r2SCAN meta-GGA predicts that Rb₂LaNb₂O₇ (Cmcm, No. 63) has an Im ε_inter at ħω = 0.5 eV of 0.08, an Im ε_inter at ħω = 0.75 eV of 0.78, an Im ε_inter at ħω = 1 eV of 0.93, an Im ε_inter at ħω = 1.25 eV of 0.75, an Im ε_inter at ħω = 1.5 eV of 0.65 and an Im ε_inter at ħω = 2 eV of 0.41. r2SCAN meta-GGA gives Zr2Se2S (Immm) an Im ε_inter at ħω = 3 eV of 6.0 and an Im ε_inter at ħω = 5 eV of 7.1. r2SCAN meta-GGA gives Sr2Cu6Al3 (R-3c) an Im ε_inter at ħω = 0.5 eV of 57, an Im ε_inter at ħω = 0.75 eV of 56, an Im ε_inter at ħω = 1 eV of 52, an Im ε_inter at ħω = 1.25 eV of 42, an Im ε_inter at ħω = 1.5 eV of 28 and an Im ε_inter at ħω = 2 eV of 18. r2SCAN meta-GGA gives Ti₃VMo₄ (Immm, No. 71) an Im ε_inter at ħω = 3 eV of 19 and an Im ε_inter at ħω = 5 eV of 15. r2SCAN meta-GGA predicts that Hf3NiPd2Al3 (P-62m) has an Im ε_inter at ħω = 3 eV of 14 and an Im ε_inter at ħω = 5 eV of 8.9. r2SCAN meta-GGA gives Nb₂V₃Ir (P6₃/mmc, No. 194) an Im ε_inter at ħω = 3 eV of 18 and an Im ε_inter at ħω = 5 eV of 13. r2SCAN meta-GGA gives MnFe2Ru (F-43m) an Im ε_inter at ħω = 3 eV of 20 and an Im ε_inter at ħω = 5 eV of 8.3. r2SCAN meta-GGA predicts that La₃Pd₄Ga₂ (C2/m, No. 12) has an Im ε_inter at ħω = 0.5 eV of 97, an Im ε_inter at ħω = 0.75 eV of 51, an Im ε_inter at ħω = 1 eV of 35, an Im ε_inter at ħω = 1.25 eV of 27, an Im ε_inter at ħω = 1.5 eV of 21 and an Im ε_inter at ħω = 2 eV of 12. r2SCAN meta-GGA gives Ba₂Rh₂Zn₃ (C2/m, No. 12) an Im ε_inter at ħω = 0.5 eV of 67, an Im ε_inter at ħω = 0.75 eV of 43, an Im ε_inter at ħω = 1 eV of 37, an Im ε_inter at ħω = 1.25 eV of 23, an Im ε_inter at ħω = 1.5 eV of 17 and an Im ε_inter at ħω = 2 eV of 15. r2SCAN meta-GGA predicts that Y₃Mg₃Pd₂Ag (P6̄2m, No. 189) has an Im ε_inter at ħω = 3 eV of 9.1 and an Im ε_inter at ħω = 5 eV of 4.5. r2SCAN meta-GGA predicts that NbRh₄Pt₄ (I4/mmm, No. 139) has an Im ε_inter at ħω = 3 eV of 24 and an Im ε_inter at ħω = 5 eV of 6.5. r2SCAN+rVV10 predicts that Mg₃In₄Bi₅ (C2/m, No. 12) has an Im ε_inter at ħω = 0.5 eV of 82, an Im ε_inter at ħω = 0.75 eV of 63, an Im ε_inter at ħω = 1 eV of 49, an Im ε_inter at ħω = 1.25 eV of 45, an Im ε_inter at ħω = 1.5 eV of 39 and an Im ε_inter at ħω = 2 eV of 28. r2SCAN meta-GGA predicts that BaRuIrP₂ (I4̄m2, No. 119) has an Im ε_inter at ħω = 0.5 eV of 8.4, an Im ε_inter at ħω = 0.75 eV of 4.8, an Im ε_inter at ħω = 1 eV of 4.5, an Im ε_inter at ħω = 1.25 eV of 9.7, an Im ε_inter at ħω = 1.5 eV of 12 and an Im ε_inter at ħω = 2 eV of 16. r2SCAN meta-GGA gives Ti₄SiN₂S (P6̄m2, No. 187) an Im ε_inter at ħω = 0.5 eV of 54, an Im ε_inter at ħω = 0.75 eV of 49, an Im ε_inter at ħω = 1 eV of 31, an Im ε_inter at ħω = 1.25 eV of 31, an Im ε_inter at ħω = 1.5 eV of 26 and an Im ε_inter at ħω = 2 eV of 21. r2SCAN meta-GGA gives Lu₃CdN (Pm3̄m, No. 221) an Im ε_inter at ħω = 3 eV of 12 and an Im ε_inter at ħω = 5 eV of 4.9. r2SCAN meta-GGA gives Pd8SbAs2 (C2/m) an Im ε_inter at ħω = 3 eV of 11 and an Im ε_inter at ħω = 5 eV of 6.8. r2SCAN meta-GGA gives Zr₃Rh₂Au₃ (P6̄2m, No. 189) an Im ε_inter at ħω = 0.5 eV of 66, an Im ε_inter at ħω = 0.75 eV of 46, an Im ε_inter at ħω = 1 eV of 43, an Im ε_inter at ħω = 1.25 eV of 40, an Im ε_inter at ħω = 1.5 eV of 23 and an Im ε_inter at ħω = 2 eV of 16. r2SCAN meta-GGA gives LaCuSi (P6̄m2, No. 187) an Im ε_inter at ħω = 3 eV of 10 and an Im ε_inter at ħω = 5 eV of 9.1. r2SCAN meta-GGA predicts that CuInGa₂ (Cmcm, No. 63) has an Im ε_inter at ħω = 0.5 eV of 117, an Im ε_inter at ħω = 0.75 eV of 108, an Im ε_inter at ħω = 1 eV of 81, an Im ε_inter at ħω = 1.25 eV of 61, an Im ε_inter at ħω = 1.5 eV of 43 and an Im ε_inter at ħω = 2 eV of 22. r2SCAN meta-GGA predicts that Sc3Ni2Al4 (P-6) has an Im ε_inter at ħω = 0.5 eV of 21, an Im ε_inter at ħω = 0.75 eV of 28, an Im ε_inter at ħω = 1 eV of 41, an Im ε_inter at ħω = 1.25 eV of 41, an Im ε_inter at ħω = 1.5 eV of 30 and an Im ε_inter at ħω = 2 eV of 23. r2SCAN meta-GGA gives ScCu₄Zn₂Al (R3̄m, No. 166) an Im ε_inter at ħω = 0.5 eV of 101, an Im ε_inter at ħω = 0.75 eV of 52, an Im ε_inter at ħω = 1 eV of 28, an Im ε_inter at ħω = 1.25 eV of 16, an Im ε_inter at ħω = 1.5 eV of 14 and an Im ε_inter at ħω = 2 eV of 15. r2SCAN meta-GGA predicts that La₂Rh₅B₄ (Fmmm, No. 69) has an Im ε_inter at ħω = 0.5 eV of 34, an Im ε_inter at ħω = 0.75 eV of 29, an Im ε_inter at ħω = 1 eV of 33, an Im ε_inter at ħω = 1.25 eV of 29, an Im ε_inter at ħω = 1.5 eV of 26 and an Im ε_inter at ħω = 2 eV of 20. r2SCAN meta-GGA predicts that CaScSn₆ (P4/mmm, No. 123) has an Im ε_inter at ħω = 3 eV of 12 and an Im ε_inter at ħω = 5 eV of 5.9. r2SCAN meta-GGA predicts that Ba2CuAu3Al4 (P-4m2) has an Im ε_inter at ħω = 0.5 eV of 86, an Im ε_inter at ħω = 0.75 eV of 43, an Im ε_inter at ħω = 1 eV of 32, an Im ε_inter at ħω = 1.25 eV of 31, an Im ε_inter at ħω = 1.5 eV of 26 and an Im ε_inter at ħω = 2 eV of 16.